LiPaVO$_5$ [C2/c] / r2SCAN meta-GGA / effective density of valence states at 300 K: 5.4e+19 per cm³ / distance to the next valence band of its spin: 0.03 eV
Ce$_3$NbO$_4$S$_3$ [Pbam] / r2SCAN meta-GGA / effective density of valence states at 300 K: 7e+20 per cm³ / distance to the next valence band of its spin: 0.00 eV / distance to the valence top of the other spin: 2.19 eV
Cs$_2$PuO$_2$(OH)$_2$ [P-1] / r2SCAN meta-GGA / effective density of valence states at 300 K: 7.7e+20 per cm³ / distance to the next valence band of its spin: 0.16 eV / distance to the valence top of the other spin: 1.94 eV
BaVS$_3$ [Cc] / r2SCAN meta-GGA / effective density of valence states at 300 K: 1.9e+20 per cm³ / distance to the next valence band of its spin: 0.00 eV / distance to the valence top of the other spin: 0.77 eV
LiNiPdO$_4$ [Imma] / r2SCAN+U / effective density of valence states at 300 K: 7.5e+19 per cm³ / distance to the next valence band of its spin: 0.00 eV / distance to the valence top of the other spin: 0.46 eV
Na$_2$Sc$_2$MoO$_6$ [C2/m] / r2SCAN+U / effective density of valence states at 300 K: 5.7e+19 per cm³ / distance to the next valence band of its spin: 0.29 eV / distance to the valence top of the other spin: 1.85 eV
VP4O12 [Pbcn] / r2SCAN+U / effective density of valence states at 300 K: 4.4e+20 per cm³ / distance to the next valence band of its spin: 0.00 eV / distance to the valence top of the other spin: 0.95 eV
Na$_2$InMoF$_8$ [Cmmm] / r2SCAN+U / effective density of valence states at 300 K: 8.2e+20 per cm³ / distance to the next valence band of its spin: 0.00 eV / distance to the valence top of the other spin: 2.92 eV
MnCrTi(PO$_4$)$_3$ [R3c] / r2SCAN+U / effective density of valence states at 300 K: 3.9e+20 per cm³ / distance to the next valence band of its spin: 0.00 eV / distance to the valence top of the other spin: 0.33 eV
Cs$_2$Ce$_2$HfS$_6$ [C2/m] / r2SCAN+rVV10 / effective density of valence states at 300 K: 1.1e+21 per cm³ / distance to the next valence band of its spin: 0.00 eV / distance to the valence top of the other spin: 2.01 eV
Na$_2$LiGdBr$_6$ [R3] / r2SCAN+rVV10 / effective density of valence states at 300 K: 4.9e+19 per cm³ / distance to the next valence band of its spin: 0.02 eV / distance to the valence top of the other spin: 0.11 eV
KCuAsO4 [I-4] / r2SCAN meta-GGA / effective density of valence states at 300 K: 8e+20 per cm³ / distance to the next valence band of its spin: 0.00 eV / distance to the valence top of the other spin: 0.32 eV